formula; space group; theory; per-atom electron population of the occupied C(2p) states; occupied C 2p band center relative to the valence band maximum [eV]; per-atom electron population of the occupied O(2p) states; occupied O 2p band center relative to the valence band maximum [eV]
Ni(C2H8N2)(C2O4); C2/m; r²SCAN+rVV10; 2.2; -6.10; 4.6; -4.78